Formula, Symmetry, Theory, Number of electrons in occupied 5p states per Cs atom, Centroid of the occupied Cs 5p PDOS (E_VBM = 0) [eV], Number of electrons in occupied 5d states per W atom, Centroid of the occupied W 5d PDOS (E_VBM = 0) [eV], Number of electrons in occupied 2p states per O atom, Centroid of the occupied O 2p PDOS (E_VBM = 0) [eV]
monoclinic CsLiWO4 (caesium lithium tungstate), Cc, r²SCAN, 6.0, -5.83, 3.2, -3.01, 4.9, -1.50